DFT results

[PBEsol+DMFT] Ni3Tl2Se2 [R-3m]: electronic heat capacity coefficient γ = 18.634 mJ/(mol K²)